Computed values

WCo$_{7}$(10$\bar{1}$1) (space group P$\bar{6}$m2, No. 187), top layer 2 Co, then WCo / DFT (r2SCAN) / work function: 4.62 eV
La2Rh2Au3 (space group C2/m) / DFT (r2SCAN) / elastic constant (C44): 35.1 GPa / elastic constant (C55): 38.4 GPa / elastic constant (C66): 32.4 GPa / elastic constant (C15): -3.0 GPa / elastic constant (C25): 10.8 GPa / elastic constant (C35): -7.3 GPa
SrRhPdAs$_{2}$ (space group I$\bar{4}$m2, No. 119) / DFT (r2SCAN) / states at the Fermi level per eV per atom of its element (Sr 4d): 0.46 / states at the Fermi level per eV per atom of its element (Rh 4d): 1.25 / states at the Fermi level per eV per atom of its element (Pd 4d): 0.49 / states at the Fermi level per eV per atom of its element (As 4s): 0.050 / states at the Fermi level per eV per atom of its element (As 4p): 0.47
Pb$_{0.5}$Sr$_{0.5}$SnO$_{3}$/SrHfO$_{3}$ heterojunction on LaAl$_{0.5}$Y$_{0.5}$O$_{3}$(001) / a dielectric-dependent hybrid + spin-orbit coupling (remark: this method failed a lab check: barrier for electrons) / electron barrier from the first layer into the second: 2.049 eV
In$_{5}$N$_{4}$Sb (space group I$\bar{4}$, No. 82) / DFT (PBEsol) / volume: 18.1 Å³ per atom
LaAgAu (space group Pmma, No. 51) / DFT (r2SCAN) / calculated band gap with spin-orbit coupling: 0.00 eV
RbCuVCl$_{6}$ (space group C2, No. 5) / r2SCAN+U+rVV10 / field gradient Vzz (Rb): -3.37 ×10²¹ V/m² / field gradient's asymmetry (Rb): 0.12 / quadrupole coupling size (Rb): 10.9 MHz / highest NQR line (Rb): 5.46 MHz / field gradient Vzz (Cu): -14.4 ×10²¹ V/m² / field gradient's asymmetry (Cu): 0.01
α-FeSi2 on Si(001), with segregated N / DFT (r2SCAN) / interface energy: 0.96 J/m²
cubic LaZn(110)/orthorhombic ScAlO$_{3}$(001) / r2SCAN+rVV10 / shortest distance across: 2.33 Å / interface dipole: -0.19 eV
Zn$_{2}$GeVAs$_{4}$ (space group I$\bar{4}$2m, No. 121) / MACE-MPA-0 (machine-learned potential) (remark: not the ground state) / energy of formation: -0.07 eV per atom
Co5NiAl6 (space group Cmmm) / DFT (r2SCAN) / states at the Fermi level per eV per atom of its element (Co 3d): 0.31 / states at the Fermi level per eV per atom of its element (Ni 3d): 0.20 / states at the Fermi level per eV per atom of its element (Al 3p): 0.12
VSiSb (space group P4/nmm), Zr substituting for V, 1 in 8 / optB86b-vdW / density of states within about 0.4 eV of the Fermi level: 0.348 states/eV per atom